DFT results

PBEsol predicts that AgVO3 (C2/m) has a unit cell volume (Z = 4) of 284.3 Å³. PET-OMat-S+D3(BJ) (machine-learned potential) predicts that CsBaSb (P4/nmm) has a unit cell volume of 307.5 Å³ and a number of atoms in the cell of 6. PET-OMat-S (machine-learned potential) gives HfLiNi (I4mm) a unit cell volume of 90.98 Å³, a number of formula units Z of 2 and a volume per atom of 15.16 Å³. r2SCAN predicts that monoclinic lanthanum tantalate has a unit cell volume (Z = 4) of 327.8 Å³. r2SCAN gives LaPdGa$_2$ (Cmcm) a cell volume V (Z = 4) of 324.3 Å³. r2SCAN gives Ca4Al6O12S (I-43m) a volume of the conventional unit cell of 734.6 Å³, a number of formula units Z of 2 and a volume per atom of 15.97 Å³. HSE06 gives Cs$_2$AcBiTe$_4$ (P2/m) a volume of the conventional unit cell (8 atoms) of 350.9 Å³ and a volume per atom of 43.86 Å³. PBE0 predicts that NaCaLuF6 (P3) has a volume of the unit cell of 108.4 Å³, a number of atoms in the cell of 9 and a volume per atom of 12.04 Å³. r2SCAN predicts that LiPt2Al (Fm-3m) has a conventional cell volume of 212.3 Å³, a number of atoms in the cell of 16 and a volume per atom of 13.27 Å³. PBEsol gives LaCuS2 (Pmma) a unit-cell volume (Z = 2) of 190.6 Å³. r2SCAN predicts that trigonal Cs3RbK2P2 (P3m1) has a volume of the conventional unit cell (8 atoms) of 329.5 Å³. PBEsol predicts that Y2TaNbO8 (C2) has a cell volume V of 289.8 Å³, a number of formula units Z of 2 and a volume per atom of 12.07 Å³.